First-principles data

Formula; Space group; Method; Result
monoclinic Bi₄In₃Ba; C2/m; r2SCAN+rVV10; ρλ figure of merit along the worst transport axis 32.1 ×10⁻¹⁶ Ω m²
monoclinic Y₆S₅; C2/m; DFT-r2SCAN; ρλ figure of merit along the worst transport axis 31.1 ×10⁻¹⁶ Ω m²
monoclinic HfPu₂Li₃Se₆; C2/m; DFT-r2SCAN; "ρλ figure of merit along the worst transport axis 324 ×10⁻¹⁶ Ω m²; charge-current spin polarization P_j 100 %"
Y4GaSn; C2/c; DFT-r2SCAN; "ρλ figure of merit along the worst transport axis 77.4 ×10⁻¹⁶ Ω m²; charge-current spin polarization P_j 11 %"
tetragonal IrMgSrGe₂; I4̄m2; DFT-r2SCAN; ρλ figure of merit along the worst transport axis 21.2 ×10⁻¹⁶ Ω m²
Nb10Ge6S; P-31m; DFT-r2SCAN; ρλ figure of merit along the worst transport axis 23.9 ×10⁻¹⁶ Ω m²
orthorhombic GaPt₃V₁₂; Pmmm; DFT-r2SCAN; ρλ figure of merit along the worst transport axis 30.3 ×10⁻¹⁶ Ω m²
La2YGe2; P4/mbm; DFT-r2SCAN; "ρλ figure of merit along the worst transport axis 87.8 ×10⁻¹⁶ Ω m²; charge-current spin polarization P_j 60 %"
orthorhombic TaHfMg; Cmme; DFT-r2SCAN; ρλ figure of merit along the worst transport axis 36.0 ×10⁻¹⁶ Ω m²
hexagonal Ga₂Pd₆As; P6̄2m; DFT-r2SCAN; ρλ figure of merit along the worst transport axis 16.9 ×10⁻¹⁶ Ω m²
tetragonal MgCa₁₂Sr₃; P4/mmm; DFT-r2SCAN; ρλ figure of merit along the worst transport axis 27.4 ×10⁻¹⁶ Ω m²
HfNb2C3; Immm; DFT-r2SCAN; ρλ figure of merit along the worst transport axis 13.2 ×10⁻¹⁶ Ω m²
CrFeCo2; P4/mmm; DFT-r2SCAN; "ρλ figure of merit along the worst transport axis 12.3 ×10⁻¹⁶ Ω m²; charge-current spin polarization P_j -35 %"
La4BiAs3; Pmmm; r2SCAN+rVV10; ρλ figure of merit along the worst transport axis 510 ×10⁻¹⁶ Ω m²
monoclinic YbNbP₂O₈; C2/m; DFT-r2SCAN; "ρλ figure of merit along the worst transport axis 239 ×10⁻¹⁶ Ω m²; charge-current spin polarization P_j 100 %"
Ca6Ag2Sn7; C2/m; DFT-r2SCAN; ρλ figure of merit along the worst transport axis 278 ×10⁻¹⁶ Ω m²
Mg3Sn5; Cmmm; DFT-r2SCAN; ρλ figure of merit along the worst transport axis 13.6 ×10⁻¹⁶ Ω m²
orthorhombic Pt₂Mg; Pnma; DFT-r2SCAN; ρλ figure of merit along the worst transport axis 21.4 ×10⁻¹⁶ Ω m²
monoclinic Fe₂Sc₂C₃; C2/m; DFT-r2SCAN; ρλ figure of merit along the worst transport axis 60.9 ×10⁻¹⁶ Ω m²
monoclinic La₆S₅; C2/m; r2SCAN+rVV10; ρλ figure of merit along the worst transport axis 36.8 ×10⁻¹⁶ Ω m²
BaAg2AlS4; I222; DFT-r2SCAN; ρλ figure of merit along the worst transport axis 45.9 ×10⁻¹⁶ Ω m²
tetragonal PtNbZr₂; P4/mmm; DFT-r2SCAN; ρλ figure of merit along the worst transport axis 11.3 ×10⁻¹⁶ Ω m²
hexagonal InAuV₄C₂; P6̄m2; DFT-r2SCAN; ρλ figure of merit along the worst transport axis 22.9 ×10⁻¹⁶ Ω m²
tetragonal ZnFeLa₂N; P4/mmm; DFT-r2SCAN; ρλ figure of merit along the worst transport axis 31.6 ×10⁻¹⁶ Ω m²